Computed values

At the r2SCANh level, FeY2BiO6 in R3, rhombohedral (remark: not the ground state) shows a unit cell volume (hexagonal axes, Z = 3) of 415.2 Å³. At the DFT-r2SCAN level, TmZnAl in P63/mmc shows a volume of the unit cell (6 atoms) of 121.5 Å³. At the r2SCAN+rVV10 level, CdLiPS4 in I-4, tetragonal shows a cell volume V of 322.0 Å³, a number of formula units Z of 2 and a volume per atom of 23.00 Å³. At the r2SCAN+U+rVV10 level, Co2O3 (cobaltic oxide) in I-4m2, tetragonal shows a unit cell volume (Z = 2) of 115.3 Å³. At the BEEF-vdW level, half-Heusler NiMnSb in F-43m, cubic shows a unit cell volume (12 atoms) of 212.2 Å³. At the PET-OMAD-S (machine-learned potential) level, Nb2HfN3 in P4/mmm, tetragonal shows a unit-cell volume (12 atoms) of 129.9 Å³ and a volume per atom of 10.83 Å³. According to PET-OMAD-S (machine-learned potential), laitakarite (Bi4Se3) has a unit cell volume (hexagonal axes) of 620.6 Å³ and a number of atoms in the cell of 21. At the DFT (LDA) level, MgSn2 in R-3m shows a conventional cell volume (hexagonal axes) of 236.2 Å³, a number of formula units Z of 3 and a volume per atom of 26.24 Å³. According to r2SCAN+rVV10, ZrAgCsTe3 in Cmcm, orthorhombic has a conventional cell volume (Z = 4) of 794.4 Å³. At the DFT-r2SCAN level, InBe31PTe31 in P1, triclinic shows a cell volume (64 atoms) of 1460 Å³. At the DFT-r2SCAN level, Tl2VF5 in P4/mmm shows a unit cell volume of 151.8 Å³, a number of formula units Z of 1 and a volume per atom of 18.97 Å³. At the PET-MAD-S 1.6 (machine-learned potential) level, Ta2C (tantalum hemicarbide) in P-31m, trigonal shows a unit cell volume of 123.4 Å³ and a number of atoms in the cell of 9. At the MACE-MPA-0 (machine-learned potential) level, Hf2SnBaO6 in P4/mmm, tetragonal shows a cell volume V (10 atoms) of 145.7 Å³. According to DFT-r2SCAN, CrMoC2 in P-6m2, hexagonal has a unit cell volume (Z = 1) of 37.32 Å³. According to DFT-r2SCAN, SnGe4Si in P3m1, trigonal has a unit cell volume of 145.5 Å³, a number of formula units Z of 1 and a volume per atom of 24.24 Å³. According to DFT-PBEsol, RhIrSi2 in P21/m, monoclinic has a unit cell volume (8 atoms) of 110.5 Å³. According to DFT-PBE, Rb2PtH4 in I4/mmm has a unit cell volume (14 atoms) of 304.1 Å³. At the DFT-r2SCAN level, FeNb11Si24 in C222, orthorhombic shows a cell volume V (72 atoms) of 1034 Å³. At the DFT-r2SCAN level, ZnCoSeS in I212121 shows a conventional cell volume of 325.6 Å³ and a number of formula units Z of 4. At the PET-OMAD-S (machine-learned potential) level, Au3Mg in Cmmm, orthorhombic shows a volume of the unit cell of 134.3 Å³ and a number of formula units Z of 2. According to r2SCAN+U, 12R-Rb2LiFeF6 in R-3m has a cell volume (hexagonal axes) of 855.0 Å³ and a number of formula units Z of 6. At the DFT-r2SCAN level, In3Ag3Mg in R-3, rhombohedral shows a conventional cell volume (hexagonal axes) of 931.4 Å³ and a number of atoms in the cell of 42. At the DFT-HSE06 level, Al5Mo in R32, rhombohedral shows a unit cell volume (hexagonal axes) of 273.2 Å³, a number of atoms in the cell of 18 and a volume per atom of 15.18 Å³. At the DFT-r2SCAN level, AgSc3S in Pnma, orthorhombic shows a conventional cell volume of 410.8 Å³ and a number of atoms in the cell of 20. At the r2SCAN+rVV10 level, C8H24Cl2CuN4O8 in P-1, triclinic shows a unit cell volume of 396.4 Å³ and a number of atoms in the cell of 47. According to r2SCAN+D3(BJ), GeSSe in P3m1 has a volume of the unit cell of 63.71 Å³, a number of atoms in the cell of 3 and a volume per atom of 21.24 Å³. At the DFT-PBEsol level, ZnCuPt2 in Fm-3m, cubic shows a unit cell volume of 216.3 Å³ and a number of atoms in the cell of 16. At the DFT-r2SCAN level, BiBaSbSe2 in P21/m, monoclinic shows a unit cell volume of 2482 Å³, a number of formula units Z of 14 and a volume per atom of 35.46 Å³. At the DFT-r2SCAN level, AlZn4Pt2Si in P-6m2, hexagonal shows a volume of the unit cell of 122.0 Å³ and a number of atoms in the cell of 8. According to DFT-PBE, MoN in P63/mmc has a unit cell volume of 81.18 Å³, a number of formula units Z of 4 and a volume per atom of 10.15 Å³. At the r2SCAN+rVV10 level, LiK2BAs2 in Pmmn, orthorhombic shows a cell volume of 270.7 Å³ and a number of formula units Z of 2. At the DFT-r2SCAN level, AuYCaS3 in Cmcm, orthorhombic shows a cell volume of 522.7 Å³ and a number of atoms in the cell of 24.